Simulation summary

r2SCAN+U gives BiUVO6 (P-31c) an occupation n_6s per Bi atom of 1.9, a Bi 6s-band center vs. VBM (occupied states) of -9.17 eV, an occupation n_6p per Bi atom of 1.2, a Bi 6p-band center vs. VBM (occupied states) of -5.12 eV, an occupation n_6d per U atom of 1.7 and a U 6d-band center vs. VBM (occupied states) of -4.96 eV.
DFT-r2SCAN predicts that ScCu5Ga7 (Imm2) has a mean Bader charge on scandium atoms of 1.51 e, a mean Bader charge on copper atoms of -0.25 e and a mean Bader charge on gallium atoms of -0.04 e.
DFT-r2SCAN predicts that Sr3Al4O9 (P-1) has a me* at 24° from b of 0.43 mₑ, an effective mass of conduction electrons along a direction inclined 35° to the reciprocal lattice vector a* of 0.45 mₑ and an electron effective mass in a direction tilted 35 degrees from the a axis of 0.47 mₑ.
r2SCAN0 predicts that Ga2Al2As3Bi (Fmm2) has a computed energy gap of 1.90 eV.
DFT-r2SCAN predicts that Sc3BiSe2 (Immm) has a crystallographic density Dx of 6.117 g/cm3, a mean nearest-neighbor separation of 2.758 Å, a lattice parameter a of 3.987 Å, a unit cell dimension b of 5.703 Å, a lattice parameter c of 11.98 Å and a mean Se-site bond distance (CN = 6) of 2.793 Å.
DFT-r2SCAN predicts that Cu2Au8In (C2/m) has a magnitude of e²qQ/h at the In site of 107 MHz and a position of the highest-frequency peak in the indium NQR spectrum of 17.5 MHz.
DFT (LDA) predicts that InAl3P3Bi (P3m1) (at 3 GPa) has an electronic density of states near the Fermi level (within about 0.2 eV) of 0.115 states/eV per atom.
revPBE predicts that chalcopyrite ZnGeAs2 (I-42d) has an orientation-averaged shear modulus G of 36.0 GPa, a polycrystalline Young's modulus E of 88.8 GPa, an effective isotropic Poisson ratio of 0.232, a C11 of 88.8 GPa, a C12 of 38.0 GPa and a C13 of 38.8 GPa.
r2SCAN with HSE06 band edges predicts that Al vacancy in SrGaAlS4 (P4/nbm) (in the growth that favours it most) (remark: further charges may be stable) has a defect formation energy with EF halfway between the VBM and CBM of 2.23 eV.
DFT-HSE06 gives PdInSn (F-43m) a compression modulus of 83 GPa.
r2SCAN+rVV10 predicts that Ga8RhO12F3 (P-3) has a net magnetic moment μ of 0.00 μB/atom.
PET-OMat-S (machine-learned potential) predicts that Hf3Rh (Cmcm) has an isotropic shear modulus μ (Hill approximation) of 35.71 GPa, a VRH Young's modulus of 97.73 GPa, a Poisson's ratio (Voigt–Reuss–Hill average) of 0.368, a longitudinal wave speed cL in a polycrystal of 3.587 km/s, a transverse acoustic velocity vT in polycrystalline form of 1.637 km/s and a ΘD (elastic) of 202.8 K.
DFT-r2SCAN predicts that CaHfRuO6 (P-31c) has a Curie temperature TC of 226 K, a MFA critical temperature Tc of 290 K, a Curie-Weiss temperature θCW of 290 K and a spin-wave bandwidth of 103 meV.
r2SCAN with HSE06 band edges predicts that a ScCo/AlN (10-10) Schottky junction (remark: this method failed its lab check) has an n-SBH of 2.20 eV and a p-SBH of 3.41 eV.
AFQMC gives fluorite-type silica (Fm-3m) an E_coh per atom of 5.170 eV per atom. As measured, SiO2 (quartz, P3121) has a cohesive energy of 446 kcal/mol (298 K).
DFT-r2SCAN gives the (110) surface of ScFe2 (Fd-3m) (ending in Fe over ScFe and, on the other side, ending in ScFe over Fe) a mean surface excess energy per unit area of 2.07 J/m² and a mean direction-averaged surface stress (tensile positive) of 0.6 N/m.
r2SCAN+rVV10 predicts that Ca6Bi2AsP (P21/c) has a shear modulus μ of 21.0 GPa, a Young modulus of 53.7 GPa, a ν of 0.28, a crystallographic density Dx of 4.01 g/cm3, a B of 39.9 GPa and a universal elastic anisotropy index of 0.18.
DD-RSH-CAM gives Li at the Sr position in B1 strontium sulfide a (+/−) charge transition level above the VBM of 0.99 eV and a (+/−) charge transition level below the CBM of 3.28 eV.
r2SCAN with HSE06 band edges gives N at the O position in β-lutetium pyrosilicate (site 2c at 0 0 0.5) a ZPL energy for electron capture by the 0 charge state of 3.66 eV, a lattice relaxation energy for electron capture by the 0 charge state of 1.28 eV, an avg. phonon energy (e⁻ capture at q = 0) of 84 meV, a lower limit on the Huang–Rhys factor for electron capture by a center of charge 0 of 15.3 and a vertical emission energy for radiative electron capture by the 0 state of 2.38 eV.
DFT-r2SCAN predicts that CaMg11Al (C2/m) has a free-carrier plasma frequency of 4.62 eV, a square root of the mean-square Fermi velocity of 6.99 ×10⁵ m/s, a figure of merit ρ0λ of 17.1 ×10⁻¹⁶ Ω m², a minimum plasma energy ħω_p of 4.35 eV, a largest principal value of ωp of 5.08 eV and a ρλ product along the best axis of 14.9 ×10⁻¹⁶ Ω m².
r2SCAN+rVV10 gives the Sr2BiGeS5 (100) surface (Cmc2_1) (top layer Sr2BiGeS5, then Sr2BiGeS5) an isotropic surface stress f (tensile positive) of 0.0 N/m.
a dielectric-dependent hybrid + spin-orbit coupling predicts that the LaAl0.25Sc0.75O3/La0.5Y0.5Al0.25Lu0.75O3 heterojunction, strained to Ba0.5Ca0.5SnO3 (001) has a valence band discontinuity ΔEv (positive if higher in LaAl0.25Sc0.75O3) of -0.689 eV, a computed band gap of LaAl0.25Sc0.75O3 of 6.235 eV and a computed band gap of La0.5Y0.5Al0.25Lu0.75O3 of 6.282 eV.
DFT-r2SCAN predicts that HfZr3O8 (P1) has a powder SHG coefficient of 4.86 pm/V, a largest second-harmonic generation d coefficient for all-parallel polarisations of 9.04 pm/V and a Miller's ratio of 0.079 pm/V.
r2SCAN+rVV10 gives Ni2AsSe3 (P-3m1) a mean Bader charge on nickel atoms of 0.36 e, a mean Bader charge on arsenic atoms of 0.07 e and a mean Bader charge on selenium atoms of -0.27 e.
r2SCAN+U+rVV10 gives MgMn3Cl8 (R-3m) a magnitude of e²qQ/h at the Mn site of 7.14 MHz and a position of the highest-frequency peak in the manganese NQR spectrum of 2.13 MHz.
r2SCAN+U predicts that K5UBr8 (I-4) has a formation enthalpy of -1.94 eV per atom.
DFT-r2SCAN predicts that Ca2PtAl3 (P6_3/mmc) (remark: metallic, and in good metals electrons carry most of the heat) has a K/G of 1.42, a vl of 5.64 km/s, a vt of 3.40 km/s, a Debye velocity of 3.76 km/s, a Debye temp. of 414 K and a lower limit of lattice thermal conductivity of 0.95 W m-1 K-1.
r2SCAN+rVV10 gives CdNpI6 (P-31m) an E_coh per atom of 2.82 eV per atom, a crystallographic density Dx of 5.58 g/cm3 and an E_form (SOC) of -0.935 eV per atom.
DFT-r2SCAN predicts that Sc2Ni2Si (Immm) has an imaginary part of the dielectric constant due to interband transitions at 3 eV of 11 and an imaginary part of the dielectric constant due to interband transitions at 5 eV of 8.1.
r2SCAN+rVV10 gives a film of cubic Au (111) on monoclinic Al2Ge2O7 (11-1) a d_min (film–substrate) of 2.51 Å and an interface dipole (ID) of 0.0409 eV.
HSE06 + spin-orbit coupling predicts that n-type conduction in cesium carbonate (Pnma) has a peak relaxation-time-normalized power factor at 300 K of 3.1 ×10¹⁰ W/(m K² s), a peak relaxation-time-normalized power factor at 600 K of 8.7 ×10¹⁰ W/(m K² s) and a peak relaxation-time-normalized power factor at 900 K of 15 ×10¹⁰ W/(m K² s).
r2SCAN+rVV10 predicts that PuH2Cl6 (C2/c) has a formation enthalpy of -1.42 eV per atom.